Within r2SCAN+rVV10, CsBaVSe4 (P21/m) is found to have a mass per unit volume of 4.64 g cm⁻³, an E$_{hull}$ (compound itself excluded from the hull) of -52 meV atom⁻¹ and a cohesive energy of 4.18 eV/atom.
Within r2SCAN meta-GGA, CuP2O6 (C2/c) is found to have a magnetic moment per atom of 0.00 μ_B/atom.
Within r2SCAN shifted to the HSE06 gap, Cs3Pb2P7O21 (P-1) is found to have a n (λ = 589 nm, E at 40° to b) of 1.66, a refractive index at 589 nm for light polarized at 37° to a of 1.66 and a n (λ = 589 nm, E at 41° to c) of 1.68.
Ca$_3$BN$_3$ (#123) (300 K) was studied in r2SCAN meta-GGA, where its cutoff frequency for 50% of the phonon heat transport in 100 nm grains equals 138 cm-1 and its cutoff frequency for 90% of the phonon heat transport in 100 nm grains equals 276 cm-1.